Calculated properties

r2SCAN predicts that orthorhombic Ag5MgSr6 (Immm) has a calculated band gap E_g of 0.00 eV.

r2SCAN gives PbGeSi (C2/m) a calculated band gap E_g of 0.00 eV.